Task: estimate the WC result for tetragonal bismuth aluminum oxide (BiAlO3) (space group P4mm).
Answer: volume of the conventional unit cell (5 atoms) 58.46 Å³